Calculated properties

Task: estimate the r²SCAN result for Y2Au5Al8Si2 (Cmmm).
Answer: elastic stiffness constant C44 60.9 GPa, elastic stiffness constant C55 42.5 GPa and elastic stiffness constant C66 61.2 GPa

Q: What does r²SCAN give for Mg3Ti2O7 (Cmc21) (at 300 K)?
A: The wavenumber below which modes carry 50% of the heat in a polycrystal with 100 nm grains is 93 cm^-1 and the wavenumber below which modes carry 90% of the heat in a polycrystal with 100 nm grains is 329 cm^-1.

Q: What does r²SCAN+rVV10 give for PbInBr3 (P21/m)?
A: The isochoric specific heat capacity (298 K) is 0.220 J/(g K).

Task: estimate the HSE06 result for a substitutional carbon impurity at the sulfur site neighboring a substitutional molybdenum impurity at the tungsten site in 2H-WS2 (P63/mmc) (remark: shallow levels aren't counted).
Answer: most positive stable net charge 0 e and lowest stable q -2 e

Task: estimate the r²SCAN+U result for YVF5 (C2/c).
Answer: E_hull 69 meV/atom and theoretical density 3.69 g cm⁻³

Task: estimate the r²SCAN result for Ca2AgIn8 (P4/mmm).
Answer: ratio of absorption cross-section to particle volume for a small sphere suspended in water at wavelengths of 400 to 700 nm 11 μm²/μm³ and ratio of absorption cross-section to particle volume for a small sphere suspended in water at wavelengths of 700 to 1350 nm 2.2 μm²/μm³

Task: estimate the r²SCAN result for CaNiCuSi (R3m).
Answer: wavelength of the reflectance dip 500 nm and reflectivity at the dip wavelength 39 %

Task: estimate the r²SCAN result for Al2Sn(BO3)2F2 (I41/amd) (remark: without LO-TO splitting).
Answer: highest optical phonon frequency at Γ 1483 cm^-1

Q: What does r²SCAN give for V6SnGe (Amm2)?
A: The unscreened plasma frequency is 2.41 eV, the rms Fermi velocity ⟨v_F²⟩^(1/2) is 2.05 ×10⁵ m/s, the electrical resistivity times electron MFP is 19.2 ×10⁻¹⁶ Ω m², the minimum plasma energy ħω_p is 2.07 eV, the max. plasma freq. is 2.61 eV and the product of bulk resistivity and mean free path (ρ0λ) along the optimal axis is 17.0 ×10⁻¹⁶ Ω m².

Q: What does r²SCAN give for AgInW2O8 (C2/c)?
A: The phonon contribution to the Helmholtz free energy (T = 50 K) is 67 meV/atom, the phonon contribution to the Helmholtz free energy (T = 100 K) is 65 meV/atom, the phonon contribution to the Helmholtz free energy (T = 200 K) is 54 meV/atom, the phonon contribution to the Helmholtz free energy (T = 298 K) is 36 meV/atom, the phonon contribution to the Helmholtz free energy (T = 600 K) is -57 meV/atom and the phonon contribution to the Helmholtz free energy (T = 1000 K) is -234 meV/atom.

Task: estimate the r²SCAN result for ZnV2O6 (Pbcn).
Answer: avg. on-site spring constant k of Zn 126 N/m, avg. on-site spring constant k of V 526 N/m and avg. on-site spring constant k of O 238 N/m

Q: What does r²SCAN give for PtAuF6 (C2/c)?
A: The E_hull is 75 meV/atom, the cohesive energy is 3.04 eV atom⁻¹, the theoretical density is 6.96 g cm⁻³ and the ΔEf with SOC is -1.259 eV atom⁻¹.

Task: estimate the r²SCAN result for Ti6Sn2As (P-62m).
Answer: Drude plasma frequency 2.1 eV, root-mean-square Fermi velocity 0.27 ×10⁶ m/s, electron–phonon coupling-weighted log-average phonon energy ħω_log 19 meV, Allen–Dynes root-mean-square phonon frequency ω2 24 meV, electron-phonon coupling constant λ times mean square phonon energy 110 meV² and phonon energy ħω where cumulative λ(ω) reaches λ/2 24 meV

Task: estimate the r²SCAN result for Rh5IrPt6 (Immm).
Answer: mean atoms-in-molecules (AIM) charge on Rh 0.19 e, mean atoms-in-molecules (AIM) charge on Ir 0.08 e and mean atoms-in-molecules (AIM) charge on Pt -0.17 e

Q: What does r²SCAN give for Mg13O12(O2) (R-3)?
A: The modulus of rigidity (G) is 111 GPa and the E is 270 GPa.

Task: estimate the r²SCAN + SOC result for holes in AgInSe2 (R3m) (remark: The undoped crystal's own electrons and holes change the coefficient by 10 μV/K or more up to 10²⁰ per cm³ at 300 K, up to 10²¹ at 600 K and up to 10²¹ at 900 K, and the second set's often at heavier doping and lower temperature too. Those values, of which some even have their sign reversed, hang on the overlap, and on giving electrons and holes the same relaxation time. r2SCAN can close a real gap. HSE06 gives these bands no gap).
Answer: thermopower S with 1e+18 carriers/cm³ at 900 K -17 uV/K, thermopower S with 1e+19 carriers/cm³ at 900 K -16 uV/K, thermopower S with 1e+20 carriers/cm³ at 900 K -7 uV/K and thermopower S with 1e+21 carriers/cm³ at 900 K 62 uV/K